Calculated properties

* amorphous Ti51Al26Nb18Zr5 oxide: r2SCAN+rVV10 (remark: a learned potential made the glass) density 4.034 g cm⁻³, Young's modulus of elasticity 129.615 GPa, average number of nearest neighbors per cation 5.500, bond length averaged over all bonds 1.937 Å, formation energy per atom (E_form) -3.201 eV/atom
* LiSi2C2 in R-3m: DFT (r2SCAN) density 2.76 g cm⁻³, energy relative to competing phases 79 meV per atom, E_coh 5.42 eV/atom
* a-Ge38S47Te15: r2SCAN+rVV10 (remark: a learned potential made the glass) density 3.670 g cm⁻³, Young's modulus of elasticity 23.340 GPa, average coordination number Z 2.733, bond length averaged over all bonds 2.352 Å, formation energy per atom (E_form) -0.180 eV/atom
* a-ZrOxNy (N/(N+O) = 0.5): r2SCAN+rVV10 (remark: a learned potential made the glass) density 5.56 g cm⁻³
* Re3Al in Pm-3n: DFT (PBEsol) density 16.85 g cm⁻³, energy relative to competing phases 250 meV per atom, DOS(E_F) 0.64 per eV per atom
* a-Si0.71Al0.29OxNy (N/(N+O) = 0.05): r2SCAN+rVV10 (remark: a learned potential made the glass) density 2.457 g cm⁻³, Young's modulus of elasticity 83.705 GPa, average number of nearest neighbors per cation 4.019, bond length averaged over all bonds 1.668 Å, formation energy per atom (E_form) -2.887 eV/atom
* PtCu3 in Pm-3m, +2.4% biaxial strain in the (001) plane: DFT (r2SCAN) density 12.66 g cm⁻³, mean nearest-neighbour distance 2.592 Å, d_min(Pt–first shell) 2.592 Å, longest center-to-vertex distance in the Pt coordination polyhedron 2.667 Å, strain component in the direction normal to (001) -3.495 %
* Sr3CaAu in Cm: DFT (r2SCAN) density 3.89 g cm⁻³
* a-La0.31Al0.3Zr0.3Nb0.09O1.74: r2SCAN+rVV10 (remark: a learned potential made the glass) density 5.107 g cm⁻³, Young's modulus of elasticity 96.416 GPa, average number of nearest neighbors per cation 5.937, bond length averaged over all bonds 2.181 Å, formation energy per atom (E_form) -3.501 eV/atom
* Co85Hf15 metallic glass: DFT (r2SCAN) (remark: a learned potential made the glass) density 10.347 g cm⁻³, formation energy per atom (E_form) -0.030 eV/atom
* CrSi15N32 in R-3: DFT (r2SCAN) density 4.32 g cm⁻³, energy relative to competing phases 400 meV per atom, E_coh 5.30 eV/atom
* Ta(O2)F5 in Imm2: r2SCAN+rVV10 density 4.22 g cm⁻³
* Bi6Cr2O15 in Ccc2: r2SCAN+rVV10 density 7.49 g cm⁻³, energy relative to competing phases -34 meV per atom, E_coh 4.45 eV/atom
* SrAg2Sn2 in I4/mmm: DFT (r2SCAN) density 7.00 g cm⁻³
* GeI4 in I-42m: r2SCAN+D3(BJ) density 4.386 g cm⁻³, mean nearest-neighbour distance 2.519 Å, cell length a 6.227 Å, unit-cell edge length c 11.33 Å, average nearest-neighbor distance at the 4-coordinate Ge site 2.519 Å [experiment: GeI4 (cubic, Pa-3): density = 4.322 g/cm³ (299 K, specific gravity 26/26 °C)]
* Na3Sr24Ca46P47 in P31m: LAK density 2.62 g cm⁻³, energy relative to competing phases 23 meV per atom
* AgNbO3 in P21/c: DFT (r2SCAN) density 6.753 g cm⁻³, mean nearest-neighbour distance 1.999 Å, cell length a 5.592 Å, lattice parameter b 5.507 Å, unit-cell edge length c 7.947 Å, conventional unit cell angle β 91.27 degrees [experiment: AgNbO3 (perovskite type): density = 6.782 g/cm³ (X-ray cell volume)]
* Fe(NO3)2 in C2/c: r2SCAN+U+rVV10 density 2.90 g cm⁻³, energy relative to competing phases 53 meV per atom
* CoAgNi5 in R3m: DFT (PBEsol) density 9.613 g cm⁻³, mean nearest-neighbour distance 2.451 Å, cell length a 2.528 Å, unit-cell edge length c 43.09 Å, average nearest-neighbor distance at the 12-coordinate Ni site 2.513 Å
* Si3As5 in C2/m, spin polarisation off: r2SCAN+rVV10 density 3.88 g cm⁻³, E_coh 3.81 eV/atom
* BiAlSe2 in C2/c: r2SCAN+rVV10 density 6.58 g cm⁻³, E_coh 3.61 eV/atom, DOS(E_F) 0.112 per eV per atom
* Ta2Se3 in P21/m: DFT (r2SCAN) density 9.77 g cm⁻³, energy relative to competing phases 19 meV per atom, E_coh 5.55 eV/atom, DOS(E_F) 0.38 per eV per atom [experiment: density = 10.04 g/cm³ (Mo2S3 type, X-ray density, X-ray diffraction)]
* CdIn4P4Se in I-4: r2SCAN+rVV10 density 4.92 g cm⁻³, energy relative to competing phases 45 meV per atom, E_coh 3.26 eV/atom
* Ba4Ni in Fdd2: DFT (r2SCAN) density 3.86 g cm⁻³
* LuGaSe2 in R-3m: hybrid DFT (HSE06) density 6.446 g cm⁻³, mean nearest-neighbour distance 2.900 Å, cell length a 4.053 Å, unit-cell edge length c 21.87 Å, average nearest-neighbor distance at the 6-coordinate Lu site 2.829 Å
* K3Ca2F7 in I4/mmm: r2SCAN+rVV10 density 2.60 g cm⁻³, energy relative to competing phases 42 meV per atom, E_coh 4.70 eV/atom
* W3N5 in Cm: DFT (r2SCAN) density 12.44 g cm⁻³, energy relative to competing phases 38 meV per atom, E_coh 6.47 eV/atom, DOS(E_F) 0.02 per eV per atom [experiment: W0.6N (alloy, δ_H^IV, P63): density = 10.63 g/cm³ (film, X-ray density from approximate composition)]
* Mn5SiO12 in C2/m: r2SCAN+U density 5.07 g cm⁻³, energy relative to competing phases 31 meV per atom
* C6H6IN in P21/m: r2SCAN+D3(BJ) density 2.216 g cm⁻³, mean nearest-neighbour distance 1.215 Å, cell length a 6.161 Å, lattice parameter b 6.531 Å, unit-cell edge length c 8.167 Å, conventional unit cell angle β 92.62 degrees
* FeCO3 in C2/c: r2SCAN+U density 3.93 g cm⁻³, energy relative to competing phases -100 meV per atom [experiment: FeCO3 (siderite, R-3c): density = 3.9 g/cm³ (given as specific gravity)]
* TiTa3O6 in P6322: r2SCAN+U density 9.87 g cm⁻³
* MoN in Pm-3m: DFT (r2SCAN) density 7.98 g cm⁻³, E_coh 5.65 eV/atom, DOS(E_F) 0.384 per eV per atom [experiment: MoN (hexagonal): density = 9.2 g/cm³ (298 K)]